Simulation summary

VMoSi$_4$ [P2]
functional: r2SCAN meta-GGA
volume of the unit cell: 232.6 Å³
number of atoms in the cell: 18

alpha-cristobalite silicon dioxide [P4$_1$2$_1$2]
functional: PET-OMat-S (machine-learned potential)
unit cell volume (12 atoms): 183.2 Å³